Simulation summary

We ran DFT-PBE on monoclinic GeSiO$_4$ (space group P2$_1$) and found that its cell volume V is 179.5 Å³ and its number of atoms in the cell is 12. We ran r2SCAN+rVV10 on MgCdGe2P4 (space group I-4) and found that its cell volume V is 352.5 Å³, its number of formula units Z is 2 and its volume per atom is 22.03 Å³.